Calculated properties

Q: What does PBEsol give for tetragonal ThIr3P (I4mm)?
A: The conventional cell volume is 169.9 Å³ and the number of atoms in the cell is 10.

Q: What does r²SCAN+rVV10 give for orthorhombic MoRuP?
A: The unit-cell volume is 160.8 Å³ and the number of atoms in the cell is 12.

Task: estimate the r²SCAN+U result for LiFe2F6 (P312).
Answer: volume of the unit cell 103.2 Å³ and number of atoms in the cell 9

Q: What does HSE06 give for alpha-MgH2 (P42/mnm)?
A: The conventional cell volume is 60.36 Å³ and the number of formula units Z is 2.

Task: estimate the PET-OMAD-S (machine-learned potential) result for HgMg3S3Se (R3m).
Answer: unit cell volume (hexagonal axes) 577.6 Å³ and number of formula units Z 3

Task: estimate the r²SCAN result for orthorhombic Rb2O2 (Immm).
Answer: conventional cell volume 177.2 Å³ and number of formula units Z 2

Q: What does r²SCAN give for zinc-blende BP (F-43m)?
A: The cell volume is 93.37 Å³ and the number of formula units Z is 4.

Q: What does LDA give for trigonal Pb3Ge2Sn (P3m1) (remark: doubtful: it relaxed to a cell whose proportions differ from the given one's by over 8%)?
A: The unit cell volume (12 atoms) is 394.8 Å³.

Task: estimate the EAM (force field) result for orthorhombic Ti6MoCu (Pmmm) (remark: doubtful: it relaxed to a cell whose proportions differ from the given one's by over 8%).
Answer: cell volume V 133.8 Å³, number of formula units Z 1 and volume per atom 16.72 Å³

Task: estimate the r²SCAN result for orthorhombic RbNbO3 (Cmcm).
Answer: cell volume V (Z = 4) 491.6 Å³

Q: What does SCAN give for cubic ScNi (Pm-3m)?
A: The volume of the unit cell (2 atoms) is 30.93 Å³.

Task: estimate the r²SCAN+SOC result for tetragonal Fr2AuScBr2Cl4 (I4/mmm).
Answer: unit cell volume (20 atoms) 662.1 Å³

Task: estimate the PET-MAD-S 1.6+D3(BJ) (machine-learned potential) result for monoclinic Rb2B2SeS5 (P21).
Answer: cell volume 463.2 Å³, number of formula units Z 2 and volume per atom 23.16 Å³

Q: What does PET-OMat-S (machine-learned potential) give for tetragonal Co2NiGaN (P4/mmm)?
A: The volume of the unit cell (5 atoms) is 52.98 Å³.

Q: What does PBE+D3 give for triclinic NH4HPI3 (P-1)?
A: The volume of the unit cell (20 atoms) is 405.2 Å³ and the volume per atom is 20.26 Å³.

Q: What does N12 give for trigonal In2AlP2As (P3m1)?
A: The conventional cell volume (6 atoms) is 144.2 Å³ and the volume per atom is 24.04 Å³.

Q: What does PBE give for tetragonal NaCuClI (P4/mmm)?
A: The cell volume is 100.2 Å³, the number of atoms in the cell is 4 and the volume per atom is 25.06 Å³.

Q: What does PBEsol give for hexagonal HfMoN2 (P-6)?
A: The volume of the conventional unit cell is 136.2 Å³ and the number of atoms in the cell is 12.

Q: What does PBEsol give for tetragonal CaFe2PAs (I4mm)?
A: The unit cell volume is 148.4 Å³ and the number of atoms in the cell is 10.

Q: What does r²SCAN give for rhombohedral CaGa2P2 (R-3m)?
A: The unit cell volume (hexagonal axes) is 314.5 Å³ and the number of atoms in the cell is 15.

Task: estimate the BEEF-vdW result for alpha-RbN3.
Answer: unit-cell volume (Z = 4) 325.6 Å³ and volume per atom 20.35 Å³

Q: What does r²SCAN+rVV10 give for tetragonal SrThP2S8 (P42/mbc)?
A: The unit cell volume is 1188 Å³ and the number of atoms in the cell is 48.

Q: What does r²SCAN+rVV10 give for orthorhombic Nb8Fe (Fmmm)?
A: The conventional cell volume (Z = 4) is 610.3 Å³ and the volume per atom is 16.95 Å³.

Task: estimate the r²SCAN+rVV10 result for orthorhombic MgTi4N5 (Immm).
Answer: unit cell volume (Z = 2) 189.4 Å³

Q: What does r²SCAN+D4 give for monoclinic TiTeSe (C2/m)?
A: The unit cell volume is 302.2 Å³ and the number of formula units Z is 4.

Q: What does HSEsol give for orthorhombic BiCuSCl2 (Cmcm)?
A: The volume of the unit cell is 424.0 Å³ and the number of formula units Z is 4.

Task: estimate the r²SCAN result for triclinic NaIn(OH)4 (P1).
Answer: cell volume V (Z = 1) 96.40 Å³

Q: What does r²SCAN give for cubic Hg2AuBi (F-43m)?
A: The unit cell volume (Z = 4) is 385.3 Å³.

Q: What does HSE06 give for Sb5O6Cl3 (R-3)?
A: The unit cell volume (hexagonal axes) is 4382 Å³ and the number of formula units Z is 6.

Q: What does LDA give for tetragonal Ti2TaAg3 (P4/mmm)?
A: The unit cell volume is 95.76 Å³ and the number of atoms in the cell is 6.

Q: What does SevenNet-0 (machine-learned potential) give for GdRhH6 (R-3m)?
A: The cell volume (hexagonal axes, 24 atoms) is 215.8 Å³ and the volume per atom is 8.991 Å³.

Task: estimate the r²SCAN result for thorutite (ThTi2O6).
Answer: unit-cell volume (Z = 2) 232.0 Å³